Computed values

With LDA (VWN), we obtain for RuRhAl2 (P4/mmm) (2 + 2 superlattice) an average DOS within approximately ±0.4 eV of the Fermi level of 0.415 states/eV per atom.

Calculations on periclase (MgO) with r²SCAN yield a calculated band-gap energy of 5.7 eV. In the lab, it shows a band gap of 7.83 eV.

With r2SCAN+D4, we obtain for C6H6NBr3 (P21/m) a magnetic moment per atom of 0.0 Bohr magnetons per atom.

With r2SCAN+D4, we obtain for alpha-HfNI a formation energy per atom of -1.7 eV/atom.